First-principles data

| crystal | space group | system | theory | remark | result |
|---|---|---|---|---|---|
| tetragonal Cu9Si2Y | I4_1/amd, no. 141 | - | DFT-r2SCAN | - | ε1 at 633 nm -6.4; imaginary part of the dielectric function at 633 nm 16 |
| orthorhombic Au6GaSnSr2 | Pmmn, no. 59 | - | DFT-r2SCAN | - | n(Au 5d) per atom summed over filled states 9.7; Au 5d-band center vs. EF (occupied states) -4.74 eV; n(Ga 4s) per atom summed over filled states 1.4; Ga 4s-band center vs. EF (occupied states) -6.90 eV; n(Ga 4p) per atom summed over filled states 2.7; Ga 4p-band center vs. EF (occupied states) -3.31 eV |
| TbHg(100) on top of Cu3TaSe4(100) | - | - | r²SCAN+rVV10 | - | minimum distance across the interface d_min 2.74 Å; interface dipole Δ -1.33 eV |
| monoclinic Fe2La2O5S2 | C2/m, no. 12 | - | DFT-r2SCAN | - | AFM–PM transition temperature TN 407 K; TMF 1550 K; Weiss temperature -1730 K; spin-wave bandwidth 156 meV; maximum magnon velocity 43 km s⁻¹ |
| 57R-SiC | R3m | - | DFT-r2SCAN | - | maximum squared thickness-shear coupling factor 0.0 %; maximum effective transverse piezoelectric coefficient e31,f 0.02 C m⁻²; maximum piezoelectric energy-harvesting figure of merit (FOM) 0 GPa |
| K3RuO3 | Cmcm | - | r²SCAN shifted to the HSE06 gap | - | computed absorption onset energy minus bandgap 0.06 eV; photon energy at which the direct absorption coefficient reaches 10 μm⁻¹ 2.58 eV; direct optical absorption coefficient α at λ = 589 nm 0.00 per μm; ideal PCE at 0.5 μm absorber thickness (direct transitions only) 7.2 % |
| stibioclaudetite (AsO3Sb) | - | - | r²SCAN+rVV10 | - | sliding energy barrier 8.26 meV/Å^2; interlayer slip barrier (harder-to-shear interface if there are two) 8.26 meV/Å^2 |
| BaGa2Se4 | I422 | - | r²SCAN and r²SCAN+rVV10 | signs depend on the cell's orientation | electro-optic tensor element r41 -0.27 pm/V |
| triclinic iridium disulfide | P-1, no. 2 | - | r²SCAN+rVV10 | - | Bader volume averaged over Ir sites 15.0 Å3; Bader volume averaged over S sites 19.1 Å3 |
| monoclinic PbC10N2H8Br2 | C2/m, no. 12 | - | r²SCAN+rVV10 | - | high-frequency edge of the phonon DOS 3198 cm^-1; highest Γ-point LO phonon wavenumber 3198 cm^-1 |
| orthorhombic scandium disilicide | Cmcm, no. 63 | - | DFT-PBEsol | - | formation energy per atom -0.62 eV per atom |
| cubic Li3Mg | Pm-3m, no. 221 | - | DFT-PBEsol | - | volume per atom 19.9 Å3/atom |
| monoclinic AlCa2NbO6 | P2_1/c, no. 14 | - | DFT-r2SCAN | - | incompressibility 189 GPa |
| IrAs2 | P21/c | on the lattice of CoAs2 | DFT (LDA) | - | computed minimum direct band gap 1.268 eV |
| monoclinic BiSb2Ti8 | C2/m, no. 12 | - | DFT-r2SCAN | - | computed bandgap 0.00 eV |
| monoclinic As2K3Pt2Rb | Pm, no. 6 | - | r²SCAN+rVV10 | - | plasma frequency 2.00 eV; Fermi-surface rms average of vF 3.91 ×10⁵ m/s; ρ·λ 51.7 ×10⁻¹⁶ Ω m²; minimum plasma frequency 0.45 eV; largest principal plasma frequency 3.34 eV; ρλ along the most favorable axis 18.8 ×10⁻¹⁶ Ω m² |